When C22H16N2O8 [P-1] is calculated with r2SCAN+rVV10, the energy above the convex hull is 208 meV per atom, the E$_{coh}$ per atom is 5.33 eV/atom and the mass per unit volume is 1.62 g cm⁻³.

When Li$_{2}$UGeSe$_{4}$ [P2/m] is calculated with r²SCAN, the energy above the convex hull is 41 meV per atom, the E$_{coh}$ per atom is 3.99 eV/atom, the mass per unit volume is 5.79 g cm⁻³ and the spin-orbit-corrected formation energy per atom is -1.165 eV/atom.

We ran r2SCAN+U on Ag$_{2}$MnF$_{6}$ (silver manganese fluoride) [C2/m] and found that its energy above the convex hull is 0.0 meV per atom and its mass per unit volume is 5.26 g cm⁻³.

We ran r2SCAN+rVV10 on C12H16Cl4CuN2 [C2/c] and found that its energy above the convex hull is 139 meV per atom, its E$_{coh}$ per atom is 4.50 eV/atom and its mass per unit volume is 1.69 g cm⁻³.

When Rb2DyBiSe4 [P2/m] is calculated with r2SCAN+rVV10 (remark: 4f levels left out), the energy above the convex hull is 0.0 meV per atom and the mass per unit volume is 5.78 g cm⁻³.

When Tl$_{2}$PuCl$_{6}$ (thallium plutonium chloride) [C2/m] is calculated with r2SCAN+rVV10, the energy above the convex hull is 0.0 meV per atom, the E$_{coh}$ per atom is 3.58 eV/atom, the mass per unit volume is 5.49 g cm⁻³ and the spin-orbit-corrected formation energy per atom is -1.742 eV/atom.

When Fe$_{2}$CrTi$_{3}$(PO$_{4}$)$_{6}$ [P1] is calculated with r2SCAN+U, the energy above the convex hull is 4 meV per atom and the mass per unit volume is 3.32 g cm⁻³.

When Ca4Th3PuN8 [R-3m] is calculated with r²SCAN, the energy above the convex hull is 24 meV per atom, the E$_{coh}$ per atom is 5.80 eV/atom, the mass per unit volume is 7.66 g cm⁻³ and the spin-orbit-corrected formation energy per atom is -1.580 eV/atom.

When KUSiO5 [C2/c] is calculated with r2SCAN+U, the energy above the convex hull is 42 meV per atom and the mass per unit volume is 5.28 g cm⁻³.

When C$_{18}$H$_{36}$La$_{2}$O$_{18}$S$_{6}$ [P-1] is calculated with r2SCAN+rVV10, the energy above the convex hull is 95 meV per atom, the E$_{coh}$ per atom is 4.55 eV/atom and the mass per unit volume is 2.14 g cm⁻³.

We ran r²SCAN on NaCr$_{5}$S$_{8}$ (sodium chromium sulfide) [Cm] and found that its energy above the convex hull is 12 meV per atom, its E$_{coh}$ per atom is 4.11 eV/atom and its mass per unit volume is 3.47 g cm⁻³.

When Rb2I2Br5 [P1] is calculated with r2SCAN+rVV10, the energy above the convex hull is 36 meV per atom, the E$_{coh}$ per atom is 2.27 eV/atom, the mass per unit volume is 3.98 g cm⁻³ and the spin-orbit-corrected formation energy per atom is -0.936 eV/atom.

We ran r²SCAN on Bi$_{12}$O$_{16}$F$_{5}$ [P-1] and found that its energy above the convex hull is 44 meV per atom, its E$_{coh}$ per atom is 3.87 eV/atom, its mass per unit volume is 9.05 g cm⁻³ and its spin-orbit-corrected formation energy per atom is -1.355 eV/atom.

When Tc(SO4)2 [C2/c] is calculated with r2SCAN+rVV10, the energy above the convex hull is 11 meV per atom, the E$_{coh}$ per atom is 4.59 eV/atom and the mass per unit volume is 3.28 g cm⁻³.

When Li$_{2}$CuFeO$_{4}$ (lithium copper iron oxide) [P2/m] is calculated with r2SCAN+U, the energy above the convex hull is 25 meV per atom and the mass per unit volume is 4.62 g cm⁻³.

When NaAg2SeCl8 [P2/m] is calculated with r2SCAN+rVV10, the energy above the convex hull is 64 meV per atom, the E$_{coh}$ per atom is 2.50 eV/atom and the mass per unit volume is 3.45 g cm⁻³.

Experimentally, Co(OH)2 (β, C6 type, P-3m1) has a density of 3.81 g/cm³. When Co(OH)$_{2}$ [C2/m] is calculated with r2SCAN+U+rVV10, the energy above the convex hull is 0.0 meV per atom and the mass per unit volume is 3.91 g cm⁻³.

When Rb2ZnSi3O8 [P1] is calculated with r²SCAN, the energy above the convex hull is 3 meV per atom, the E$_{coh}$ per atom is 5.51 eV/atom and the mass per unit volume is 3.49 g cm⁻³.

When Rb$_{2}$Ba$_{6}$Sb$_{5}$HO [I4/mcm] is calculated with r2SCAN+rVV10, the energy above the convex hull is 16 meV per atom, the E$_{coh}$ per atom is 3.58 eV/atom, the mass per unit volume is 4.93 g cm⁻³ and the spin-orbit-corrected formation energy per atom is -1.300 eV/atom.

When Cs$_{2}$TiSe$_{3}$ (cesium titanium selenide) [C2/m] is calculated with r2SCAN+rVV10, the energy above the convex hull is 24 meV per atom, the E$_{coh}$ per atom is 3.92 eV/atom and the mass per unit volume is 4.03 g cm⁻³.

We ran r2SCAN+rVV10 on C$_{22}$H$_{40}$N$_{10}$O$_{8}$ [P-1] and found that its energy above the convex hull is 104 meV per atom, its E$_{coh}$ per atom is 4.55 eV/atom and its mass per unit volume is 1.40 g cm⁻³.

When UCl3·6H2O [P2/c] is calculated with r2SCAN+rVV10, the energy above the convex hull is 3 meV per atom, the E$_{coh}$ per atom is 3.82 eV/atom, the mass per unit volume is 3.00 g cm⁻³ and the spin-orbit-corrected formation energy per atom is -1.314 eV/atom.

When C$_{15}$H$_{22}$O$_{3}$ [P1] is calculated with r2SCAN+rVV10, the energy above the convex hull is 113 meV per atom, the E$_{coh}$ per atom is 4.65 eV/atom and the mass per unit volume is 1.27 g cm⁻³.

We ran r²SCAN on Ca4CmO(BO3)3 [Cm] and found that its energy above the convex hull is 0.0 meV per atom, its E$_{coh}$ per atom is 6.47 eV/atom, its mass per unit volume is 4.37 g cm⁻³, its total magnetic moment is 0.00 μB per formula unit and its spin-orbit-corrected formation energy per atom is -3.181 eV/atom.